Simulation summary

DFT-r2SCAN run on Y2Zr8O19 (space group P-4m2, #115) (remark: has imaginary modes) finished: electronic permittivity = 4.94, refractive index = 2.22, birefringence = 0.081, reflectance below the gap = 0.144, electronic polarisability = 46.3 Å³ per formula unit, highest polar longitudinal frequency = 704 cm-1 [experiment: Zr0.8Y0.2O1.9 (alloy, Fm-3m): refractive index 1.93 (film, visible range, approximate, packing density about 0.90, transmittance and reflectance fit)]
DFT-r2SCAN run on Ba2AlSbO6 (space group Fm-3m, #225) finished: electronic permittivity = 4.10, ionic permittivity = 12.4, refractive index = 2.02, birefringence = 0.000, reflectance below the gap = 0.115, electronic polarisability = 15.4 Å³ per formula unit
DFT-HSE06 run on TeSeO (space group P21/m, #11) finished: electronic permittivity = 9.29, refractive index = 3.05, birefringence = 1.329, reflectance below the gap = 0.256, electronic polarisability = 10.8 Å³ per formula unit
DFT-r2SCAN run on bismuth trioxide (space group Pbcn, #60) finished: electronic permittivity = 5.45, ionic permittivity = 32.4, refractive index = 2.34, birefringence = 0.233, reflectance below the gap = 0.160, electronic polarisability = 12.6 Å³ per formula unit [experiment: Bi2O3 (P21/c): refractive index 2.45 (at 589 nm)]
DFT-HSE06 run on BaCuAs2O7 (space group P21/c, #14) finished: electronic permittivity = 3.08, refractive index = 1.76, birefringence = 0.073, reflectance below the gap = 0.075, electronic polarisability = 15.7 Å³ per formula unit
DFT-r2SCAN run on Ta9O21(PO4) (space group I-4, #82) finished: electronic permittivity = 4.46, refractive index = 2.11, birefringence = 0.032, reflectance below the gap = 0.128, electronic polarisability = 59.7 Å³ per formula unit, highest polar longitudinal frequency = 1120 cm-1
r2SCAN and HSE06 run on MgMnCr4Se8 (space group F-43m) finished: electronic permittivity = 8.29, ionic permittivity = 2.29, refractive index = 2.88, birefringence = 0.000, reflectance below the gap = 0.235, electronic polarisability = 51.6 Å³ per formula unit
r2SCAN and HSE06 run on Ca2FeN2 (space group C2/m, #12) finished: electronic permittivity = 6.40, ionic permittivity = 8.99, refractive index = 2.53, birefringence = 0.265, reflectance below the gap = 0.188, electronic polarisability = 12.0 Å³ per formula unit
DFT-r2SCAN run on Ba2Nb2O7 (space group Cmc21, #36) finished: electronic permittivity = 4.42, ionic permittivity = 78.0, refractive index = 2.10, birefringence = 0.142, reflectance below the gap = 0.126, electronic polarisability = 21.0 Å³ per formula unit
DFT-HSE06 run on cadmium tetraphosphide (space group P21/c, #14) finished: electronic permittivity = 10.2, refractive index = 3.20, birefringence = 0.250, reflectance below the gap = 0.274, electronic polarisability = 18.6 Å³ per formula unit
r2SCAN+U and HSE06 run on Sr2MnMoO6 (space group I4/m, #87) finished: electronic permittivity = 5.54, ionic permittivity = 30.4, refractive index = 2.35, birefringence = 0.288, reflectance below the gap = 0.163, electronic polarisability = 17.8 Å³ per formula unit
DFT-r2SCAN run on YAsO3 (space group R3m, #160) finished: electronic permittivity = 3.23, ionic permittivity = 3.79, refractive index = 1.80, birefringence = 0.080, reflectance below the gap = 0.081, electronic polarisability = 8.84 Å³ per formula unit
r2SCAN and r2SCAN+rVV10 run on CsICl2 (space group R-3m) finished: electronic permittivity = 3.36, ionic permittivity = 3.60, refractive index = 1.83, birefringence = 0.474, reflectance below the gap = 0.087, electronic polarisability = 14.4 Å³ per formula unit [experiment: refractive index 1.637 (at 589 nm, in the basal plane)]
DFT-r2SCAN run on cubic dicalcium stannide finished: electronic permittivity = 9.84, ionic permittivity = 5.06, refractive index = 3.14, birefringence = 0.000, reflectance below the gap = 0.267, electronic polarisability = 19.1 Å³ per formula unit
DFT-r2SCAN run on Sr7H12Cl2 (space group P-6, #174) finished: electronic permittivity = 3.62, ionic permittivity = 5.51, refractive index = 1.90, birefringence = 0.023, reflectance below the gap = 0.097, electronic polarisability = 37.6 Å³ per formula unit
DFT-r2SCAN run on AgNb(PO4)2 (space group C2/m, #12) finished: electronic permittivity = 3.31, ionic permittivity = 6.86, refractive index = 1.82, birefringence = 0.098, reflectance below the gap = 0.084, electronic polarisability = 18.8 Å³ per formula unit
DFT-HSE06 run on CsTmS2 (space group P63/mmc, #194) finished: electronic permittivity = 4.54, refractive index = 2.13, birefringence = 0.088, reflectance below the gap = 0.131, electronic polarisability = 14.3 Å³ per formula unit
DFT-HSE06 run on cadmium(II) chloride (space group R-3m, #166) finished: electronic permittivity = 3.21, refractive index = 1.79, birefringence = 0.141, reflectance below the gap = 0.080, electronic polarisability = 7.49 Å³ per formula unit [experiment: refractive index 1.85 (at 589 nm, middle principal value)]
DFT-HSE06 run on silver metaborate (space group I-42d, #122) finished: electronic permittivity = 4.04, refractive index = 2.01, birefringence = 0.005, reflectance below the gap = 0.113, electronic polarisability = 4.43 Å³ per formula unit
DFT-r2SCAN run on lithium trivanadate (space group P21/m, #11) (remark: has imaginary modes) finished: electronic permittivity = 5.12, refractive index = 2.26, birefringence = 0.589, reflectance below the gap = 0.150, electronic polarisability = 18.6 Å³ per formula unit, highest polar longitudinal frequency = 1065 cm-1
DFT-r2SCAN run on dimagnesium silicate (space group I-42d, #122) finished: electronic permittivity = 2.66, ionic permittivity = 6.56, refractive index = 1.63, birefringence = 0.010, reflectance below the gap = 0.058, electronic polarisability = 6.59 Å³ per formula unit [experiment: Mg2SiO4 (forsterite, Pnma): size of the birefringence 0.035 (at 589 nm, gamma minus alpha); Mg2SiO4 (olivine): refractive index 1.651 (at 589 nm, mean index)]
DFT-r2SCAN run on β-silver(I) iodide (space group P63mc, #186) finished: electronic permittivity = 4.59, lowest optical vibration at Γ = 18 cm⁻¹, highest vibration at Γ, with the longitudinal shift = 116 cm⁻¹, mean frequency of the polar vibrations = 97 cm⁻¹ [experiment: electronic permittivity 4.2 (β (wurtzite))]
DFT-HSE06 run on KPrP4O12 (space group P21) finished: electronic permittivity = 2.49, refractive index = 1.58, birefringence = 0.016, reflectance below the gap = 0.050, electronic polarisability = 19.9 Å³ per formula unit
r2SCAN and HSE06 run on AgB2O4 (space group I-42d, #122) finished: electronic permittivity = 4.04, ionic permittivity = 3.22, refractive index = 2.01, birefringence = 0.070, reflectance below the gap = 0.113, electronic polarisability = 8.28 Å³ per formula unit